crystal; space group; method; remark; net moment [μB/formula unit]
LaNiAu2; Cmcm; DFT-r2SCAN; -; 0.00
EuF3; Pnma; DFT-r2SCAN; -; 6.0
Na2BaFe4F12; Cm; PBE+U; -; 0.00
VSn2S2Se4; C2/m; r2SCAN+rVV10; another spin order may be lower; 1.01
Zr₃MoN₆; C2/m; DFT-r2SCAN; -; 0.00
Sc₆Ni₂Al; Immm; DFT-r2SCAN; -; 0.00
rutile-type iridium oxide; -; LAK; in its own antiferromagnetic order; 0.00
HfCoNiSi₂; I4̄m2; DFT-r2SCAN; other calculations of this phase find no net moment; 1.12